Computed values

* BiInZr (I4/mmm, #139): r²SCAN+rVV10 zz component of the Zr electric-field-gradient tensor in its principal axis system 4.62 ×10²¹ V/m², EFG asymmetry parameter η at the Zr site 0.91, magnitude of C$_Q$(Zr) 19.7 MHz, highest ν$_{NQR}$(Zr) 5.28 MHz, zz component of the In electric-field-gradient tensor in its principal axis system -3.51 ×10²¹ V/m², EFG asymmetry parameter η at the In site 0.00
* LaRh$_2$Zn$_3$ (P6/mmm, #191): DFT (r2SCAN) hyperbolic spectral bandwidth Δ(ħω) 0.00 eV, average interband ε₂ between 800 and 2500 nm 38
* CrGeNb (P$\bar{6}$2m, #189): DFT (r2SCAN) average volume per atom 15.5 Å3/atom
* Zr4InAl (P-6m2): DFT (r2SCAN) softest optical mode frequency at q = 0 (negative if unstable) 82.06 cm⁻¹